Simulation summary

crystal	symmetry	method	γ_el [mJ/(mol K²)]
Al5WCo4	P4/mmm	PBEsol+DMFT	20.35